{"compound": "FeSbS4", "space_group": "Cm", "method": "PBE+D3(BJ)", "cell volume V [Å³]": 228.1, "number of atoms in the cell": 12}
{"compound": "Pb₃ZnO₄ (lead zinc oxide)", "space_group": "#123", "method": "rVV10", "volume of the conventional unit cell [Å³]": 140.4, "number of formula units Z": 1}
{"compound": "AgCu₂PSe₄", "space_group": "#31", "method": "r²SCAN", "unit cell volume [Å³]": 348.5, "number of formula units Z": 2}
{"compound": "intermetallic Al₃Au₄Sn", "space_group": "#229", "method": "PBEsol", "volume of the unit cell (Z = 2) [Å³]": 282.6}